Calculated properties

formula & space group & case & theory & result \\
\hline
Cu$_6$RuV$_8$ReO$_{32}$ & C2/m & - & r2SCAN+U+rVV10 & heat of formation -1.71 eV per atom \\
MnN2Se2 & P-3m1 & -3% biaxial strain in the (0001) plane & HSE & computed VBM–CBM gap 0.00 eV \\
rosiaite-type SrSb$_2$O$_6$ & - & electrons & r2SCAN + spin-orbit coupling & thermopower S with 1e+18 carriers/cm³ at 900 K -529 μV K⁻¹; thermopower S with 1e+19 carriers/cm³ at 900 K -333 μV K⁻¹; thermopower S with 1e+20 carriers/cm³ at 900 K -153 μV K⁻¹ \\
ordered ZnSn$_{0.5}$Ge$_{0.5}$N$_2$ & I$\bar{4}$ & - & r²SCAN & stiffness matrix element C$_{16}$ -1.2 GPa \\
NF$_3$ & R3m & - & rev-vdW-DF2 & density 1.81 g/cm³; formation energy ΔE$_{cp}$ relative to the most competing phases -470 meV atom⁻¹ \\
Y$_2$CoPt & Amm2 & - & r²SCAN & Néel transition temperature 388 K; magnetic transition temperature (MFA) 533 K; Weiss temperature 372 K; magnon bandwidth W 480 meV; maximum magnon velocity 54 km/s \\
Nb$_5$VW$_4$ & P4/mmm & - & r²SCAN & N(E$_F$) including spin-orbit coupling 0.79 per eV per atom; cohesive energy including spin-orbit coupling 6.68 eV per atom \\
Mn$_2$Co & Imma & - & r²SCAN & Fermi-level DOS projected onto Mn 3d orbitals (per eV per Mn atom) 0.41; Fermi-level DOS projected onto Co 3d orbitals (per eV per Co atom) 0.34 \\
Na$_5$Sr$_3$ & P4/mmm & - & r²SCAN & 400–700 nm absorption cross section per volume of a sphere in water in the small-particle limit 125 μm²/μm³; 700–1350 nm absorption cross section per volume of a sphere in water in the small-particle limit 4.2 μm²/μm³ \\
HfSi$_5$C$_6$ & R3 & - & PET-OMAD-S (machine-learned potential) & bulk elastic modulus 194 GPa \\
SrSe(100) [Fm$\bar{3}$m] deposited on LaVO$_4$(001) [P2$_1$/c] & - & - & r2SCAN+rVV10 & interfacial work of separation 0.530 J/m²; shortest interfacial contact distance 2.52 angstrom; interfacial dipole -0.315 eV \\
Ba$_3$Lu$_4$O$_9$ & R32 & - & r²SCAN & lowest zone-center optical phonon frequency (negative if imaginary) 24.35 cm^-1; direction-averaged optical dielectric constant 4.023; polarization-averaged long-wavelength refractive index 2.006; signed birefringence (n$_ε$ − n$_ω$) 0.043 \\